crystal & space group & theory & result \\
\hline
Ge3Si5 & R3m & GFN1-xTB (tight binding) & volume of the unit cell (hexagonal axes) 547.5 Å³; number of atoms in the cell 24 \\
Cd$_{3}$HgSTe$_{3}$ & R3m & LDA & unit cell volume (hexagonal axes) 749.5 Å³; number of formula units Z 3; volume per atom 31.23 Å³ \\
La$_{3}$As$_{2}$P & P$\bar{3}$m1 & PBEsol & unit cell volume (Z = 1) 167.4 Å³; volume per atom 27.91 Å³ \\
Pb5C3Ge2 & P3m1 & LDA & cell volume 214.7 Å³; number of formula units Z 1 \\
scheelite-type LaAsO$_{4}$ & - & HSE06 & unit cell volume (24 atoms) 318.6 Å³; volume per atom 13.28 Å³ \\
NaTe & P6$_{3}$/mmc & vdW-DF3-opt1 & volume of the conventional unit cell (8 atoms) 249.1 Å³; volume per atom 31.14 Å³ \\
NaInSe$_{2}$ & R$\bar{3}$m & vdW-DF3-opt2 & conventional cell volume (hexagonal axes, Z = 3) 288.8 Å³; volume per atom 24.07 Å³ \\
TiMoCu$_{2}$ & Imm2 & HSE06 & conventional cell volume 110.6 Å³; number of formula units Z 2 \\
Sc6RuAl3 & P21/m & r²SCAN & unit-cell volume (Z = 2) 396.0 Å³ \\
Ga$_{5}$AlN$_{3}$As$_{3}$ & P31m & PBEsol & cell volume V (12 atoms) 197.5 Å³; volume per atom 16.46 Å³ \\
Ta$_{2}$V$_{3}$W & R$\bar{3}$m & LDA & volume of the conventional unit cell (hexagonal axes) 267.0 Å³; number of atoms in the cell 18 \\
Ga2PAs & P3m1 & PBEsol & unit cell volume (8 atoms) 170.6 Å³ \\
chalcopyrite ZnSnN$_{2}$ & - & HSE06 & volume of the unit cell 215.5 Å³; number of atoms in the cell 16 \\
Cs3MnO3 & P-1 & r²SCAN & volume of the conventional unit cell (14 atoms) 329.7 Å³ \\
Al$_{3}$P$_{2}$Sb & Imm2 & PET-OMAD-S (machine-learned potential) & unit cell volume 275.2 Å³; number of formula units Z 2; volume per atom 22.93 Å³ \\
Pb$_{2}$SnZr$_{3}$O$_{9}$ & P4/mmm & MACE-MPA-0 (machine-learned potential) & unit-cell volume (15 atoms) 222.3 Å³ \\